Simulation summary

Q: What does r2SCAN+rVV10 with HSE06 band edges give for a Te self-interstitial (Te_i) in sulvanite-type VCu3Te4 in P-43m (remark: further charges may be stable)?
A: The N_unpaired (q = +2) is 0.00, the N_unpaired (q = +1) is 1 and the N_unpaired (q = -1) is 1.

Q: What does r2SCAN+rVV10 with HSE06 band edges give for a Cl dopant on a S site (Cl_S) in 2H-GaS?
A: The N_unpaired (q = +1) is 0.00, the N_unpaired (q = 0) is 1 and the N_unpaired (q = -1) is 0.00.

Q: What does r2SCAN with HSE06 band edges give for a H interstitial (H_i) in monoclinic WCaSr2O6 (remark: further charges may be stable)?
A: The N_unpaired (q = +1) is 0.00 and the N_unpaired (q = 0) is 1.

Q: What does r2SCAN with HSE06 band edges give for the Mg vacancy (V_Mg) in magnesium zinc selenide (MgZn3Se4) in I-42m (remark: further charges may be stable)?
A: The N_unpaired (q = +2) is 0.00, the N_unpaired (q = -1) is 1 and the N_unpaired (q = -2) is 0.00.

Q: What does r2SCAN with HSE06 band edges give for Si vacancy in BaY2Si2O7F2 in P-1 (site 2i at 0.27 0.93 0.22) (remark: further charges may be stable)?
A: The N_unpaired (q = +2) is 0.00, the N_unpaired (q = +1) is 1, the N_unpaired (q = 0) is 0.00, the N_unpaired (q = -2) is 0.00 and the N_unpaired (q = -4) is 0.00.

Task: estimate the r2SCAN+rVV10 with HSE06 band edges result for a Sb dopant on a Te site (Sb_Te) in wurtzite MgTe.
Answer: N_unpaired (q = +3) 0.00, N_unpaired (q = +2) 1, N_unpaired (q = +1) 0.00, N_unpaired (q = 0) 1 and N_unpaired (q = -1) 0.00

Task: estimate the r2SCAN with HSE06 band edges result for a Ni dopant on a Mg site (Ni_Mg) in copper magnesium indium sulfide (CuMg2InS4) in I-42m (remark: further charges may be stable).
Answer: N_unpaired (q = +1) 3, N_unpaired (q = 0) 2 and N_unpaired (q = -1) 1

Q: What does r2SCAN with HSE06 band edges give for a H interstitial (H_i) in Rb2PtC4N4 in Imma?
A: The N_unpaired (q = +1) is 0.00, the N_unpaired (q = 0) is 1 and the N_unpaired (q = -1) is 0.00.

Task: estimate the r2SCAN with HSE06 band edges result for a F dopant on an O site (F_O) in orthorhombic VBiO4 (Wyckoff position 8d at (0.15, 0.31, 0.04)).
Answer: N_unpaired (q = +1) 0.00 and N_unpaired (q = 0) 1

Q: What does r2SCAN with HSE06 band edges give for a Be dopant on a B site (Be_B) in Mg2BO3F in Pnma?
A: The N_unpaired (q = 0) is 1 and the N_unpaired (q = -1) is 0.00.

Q: What does r2SCAN+rVV10 with HSE06 band edges give for Se on Cd's site in MgCdSe2 in P-4m2?
A: The N_unpaired (q = +2) is 0.00, the N_unpaired (q = +1) is 1, the N_unpaired (q = 0) is 0.00, the N_unpaired (q = -1) is 1 and the N_unpaired (q = -2) is 0.00.

Q: What does r2SCAN with HSE06 band edges give for Ti on the Si site (Ti_Si) in Ti2La2SiO9 in C2/m?
A: The N_unpaired (q = +4) is 2, the N_unpaired (q = +1) is 1 and the N_unpaired (q = 0) is 0.00.

Q: What does r2SCAN with HSE06 band edges give for Mg on Al's site in Cu2InAlSe4 in I-4?
A: The N_unpaired (q = 0) is 1 and the N_unpaired (q = -1) is 0.00.

Task: estimate the r2SCAN+rVV10 with HSE06 band edges result for S on the Sb site (S_Sb) in Al4CdSb4S in R3m (Wyckoff position 3a (0, 0, 0.95)) (remark: further charges may be stable).
Answer: N_unpaired (q = +1) 0.00 and N_unpaired (q = 0) 1

Task: estimate the r2SCAN with HSE06 band edges result for interstitial O in KAgO in I4/mmm.
Answer: N_unpaired (q = +1) 1 and N_unpaired (q = -1) 1

Task: estimate the r2SCAN with HSE06 band edges result for a Li dopant on a Ca site (Li_Ca) in Ca2GeSiN4 in I-4 (Wyckoff position 2a (0, 0, 0)) (remark: further charges may be stable).
Answer: N_unpaired (q = 0) 1 and N_unpaired (q = -1) 0.00

Q: What does r2SCAN with HSE06 band edges give for the Si vacancy (V_Si) in 2H-SiC in P6_3mc?
A: The N_unpaired (q = +2) is 0.00, the N_unpaired (q = +1) is 1, the N_unpaired (q = -1) is 3, the N_unpaired (q = -2) is 2, the N_unpaired (q = -3) is 1 and the N_unpaired (q = -4) is 0.00.

Task: estimate the r2SCAN with HSE06 band edges result for N on S's site in RbCu2VS4 in Ama2 (site 4b at 0.25 0.3 0.51).
Answer: N_unpaired (q = 0) 1 and N_unpaired (q = -1) 0.00

Q: What does r2SCAN with HSE06 band edges give for O vacancy in La2MgO4 in I4/mmm (site 4e at 0 0 0.18) (remark: further charges may be stable; The perfect crystal gains by a distortion that a defect or a carrier set off in another calculation, so it is probably unstable at 0 K, and these numbers are for the undistorted form)?
A: The N_unpaired (q = +2) is 0.00 and the N_unpaired (q = +1) is 1.

Q: What does r2SCAN with HSE06 band edges give for Ca vacancy in Ca4LaO(BO3)3 in Cm (site 4b at 0.13 0.32 0.34) (remark: further charges may be stable)?
A: The N_unpaired (q = -1) is 1 and the N_unpaired (q = -2) is 0.00.

Task: estimate the r2SCAN with HSE06 band edges result for N on Zn's site in MgZn2N2 in P-3m1 (remark: further charges may be stable).
Answer: N_unpaired (q = +3) 0.00, N_unpaired (q = 0) 1 and N_unpaired (q = -1) 2

Task: estimate the r2SCAN+rVV10 with HSE06 band edges result for a Cl dopant on a S site (Cl_S) in low-temperature GeS2 in Fdd2 (site 16b, x/a = 0.09, y/b = 0.27, z/c = 0.41).
Answer: N_unpaired (q = +1) 0.00, N_unpaired (q = 0) 1 and N_unpaired (q = -1) 0.00

Q: What does r2SCAN with HSE06 band edges give for Cr on Ta's site in Ba2LaTaO6 in C2/m?
A: The N_unpaired (q = +1) is 0.00, the N_unpaired (q = 0) is 1, the N_unpaired (q = -1) is 2 and the N_unpaired (q = -2) is 3.

Q: What does r2SCAN with HSE06 band edges give for Sn on Cu's site in stannite Cu2CdSnS4 in I-42m (remark: further charges may be stable)?
A: The N_unpaired (q = +3) is 0.00, the N_unpaired (q = +2) is 1 and the N_unpaired (q = +1) is 0.00.